Simulation summary

| Compound | Space group | Functional | Formation energy relative to the convex hull [meV per atom] | Cohesive energy [eV atom⁻¹] | Density of states at the Fermi level [per eV per atom] | Unrenormalised electronic heat capacity coefficient [mJ/(mol K²)] | Mass density [g/cm^3] | Formation energy per atom including spin-orbit coupling [eV atom⁻¹] |
|---|---|---|---|---|---|---|---|---|
| Au4PdHf | C2/m | r2SCAN meta-GGA | 46 | 4.42 | 0.30 | 4.32 | 17.19 | -0.420 |
| SnZn3Au4La2 | P-4m2 | r2SCAN meta-GGA | 40 | 3.56 | 0.52 | 12.3 | 10.66 | -0.656 |